DFT results

| Crystal | Space group | Theory | Remark | Result |
|---|---|---|---|---|
| W2IrCo | I4/mmm | HSE12s | - | unit cell volume 110.1 Å³; number of formula units Z 2 |
| lithium hexafluorostannate | P312, trigonal | MACE-MPA-0 (machine-learned potential) | - | unit cell volume (Z = 1) 110.2 Å³ |
| D1a MoNi4 | - | TM | - | unit cell volume (Z = 2) 112.8 Å³ |
| WMoC | P21212, orthorhombic | DFT-PBEsol | - | unit cell volume (12 atoms) 147.0 Å³; volume per atom 12.25 Å³ |
| CoRhIr2Cu2 | Pmm2, orthorhombic | DFT-PBEsol | - | unit cell volume (Z = 1) 75.67 Å³ |
| La2Pt3ZnGe4 | P-4m2, tetragonal | DFT-r2SCAN | - | unit cell volume 194.8 Å³; number of atoms in the cell 10 |
| YCuTe2 | P3m1 | PET-MAD-S 1.6+D3(BJ) (machine-learned potential) | - | unit cell volume (4 atoms) 110.2 Å³; volume per atom 27.54 Å³ |
| CuV2S4 | I41/amd, tetragonal | DFT-r2SCAN | - | unit cell volume (28 atoms) 478.8 Å³; volume per atom 17.10 Å³ |
| CsCl-type RhIn | Pm-3m | rev-vdW-DF2 | - | unit cell volume 33.25 Å³; number of atoms in the cell 2 |
| niobium digermanide | Fddd, orthorhombic | DFT-r2SCAN | - | unit cell volume 391.7 Å³; number of formula units Z 8 |
| Cs3Cu2Br5 | P21/m, monoclinic | DFT (LDA) | - | unit cell volume 652.0 Å³; number of formula units Z 2 |
| La2CoHfO6 | P21/c, monoclinic | r2SCAN+U+rVV10 | - | unit cell volume 262.6 Å³; number of formula units Z 2 |
| CdZn3O4 | Amm2 | DFT-PBEsol | - | unit cell volume (16 atoms) 215.3 Å³ |
| zinc dichloride | R-3m, rhombohedral | DFT (LDA) | - | unit cell volume (hexagonal axes, 9 atoms) 178.3 Å³; volume per atom 19.81 Å³ |
| NaLiCdI4 | P2/m | DFT-PBEsol | - | unit cell volume 229.8 Å³; number of formula units Z 1; volume per atom 32.83 Å³ |
| IrPtNi2Si4 | Pm, monoclinic | MACE-MPA-0 (machine-learned potential) | - | unit cell volume 109.1 Å³; number of formula units Z 1 |
| CsBaBr3 | Pnma, orthorhombic | r2SCAN+rVV10 | - | unit cell volume 784.4 Å³; number of formula units Z 4 |
| B20 MnSi | P213 | DFT-HSE06 | - | unit cell volume 106.7 Å³; number of atoms in the cell 8; volume per atom 13.34 Å³ |
| Ru2SbAsS2 | P21, monoclinic | DFT-HSE06 | - | unit cell volume (12 atoms) 205.0 Å³ |
| InF3 | Pnma | DFT-r2SCAN | - | unit cell volume 183.0 Å³; number of formula units Z 4 |
| Cu3Sn2Pb | R32 | r2SCAN+rVV10 | - | unit cell volume (hexagonal axes) 684.3 Å³; number of formula units Z 6 |
| LiIn | Pm-3m, cubic | DFT (LDA) | - | unit cell volume 35.64 Å³; number of formula units Z 1 |
| HfGeSn4N8 | Pm, monoclinic | PET-OMat-S (machine-learned potential) | - | unit cell volume (Z = 1) 227.7 Å³ |
| Mn3NbO8 | Cc, monoclinic | r2SCAN+U | - | unit cell volume (Z = 4) 536.6 Å³ |
| Ni2In2O5 | C2/c, monoclinic | r2SCAN+U | - | unit cell volume 1247 Å³; number of atoms in the cell 108; volume per atom 11.55 Å³ |
| Co2FeMg | P4/mmm, tetragonal | EAM (force field) | doubtful: it relaxed to a cell whose proportions differ from the given one's by over 8% | unit cell volume (4 atoms) 55.81 Å³ |
| Tl2Cu2GeS4 | Ccce, orthorhombic | HSE06+D3 | - | unit cell volume (36 atoms) 748.1 Å³ |
| Zn3CdSe4 | Amm2, orthorhombic | PBEsol+D3 | - | unit cell volume 397.9 Å³; number of formula units Z 2 |
| MgCd3Zn4O8 | P3m1, trigonal | DFT-PBEsol | - | unit cell volume 214.4 Å³; number of formula units Z 1 |
| Cu2ZnSnO4 | P-3m1, trigonal | DFT-PBEsol | - | unit cell volume 103.9 Å³; number of atoms in the cell 8 |
| CsCaBi | P4/nmm | DFT-PBE | - | unit cell volume (Z = 2) 278.6 Å³; volume per atom 46.44 Å³ |
| Mo4Se7S | R3m, rhombohedral | PBE+D3(BJ) | - | unit cell volume (hexagonal axes, 36 atoms) 696.3 Å³ |